HSE06 run on C4H6AgN3 [I-42d] finished: high-frequency dielectric constant = 2.90, index of refraction = 1.70, birefringence Δn = 0.045, sub-gap reflectivity R = 0.068, electronic polarizability = 12.5 Å³ per formula unit